First-principles data

crystal & space group & method & lower wavelength bound of a waveguide's anomalous-dispersion regime [nm] \\
\hline
anti-Ruddlesden–Popper Ca4As2O & I4/mmm, No. 139 & MPB, on r²SCAN with the gap of HSE06 & 918 \\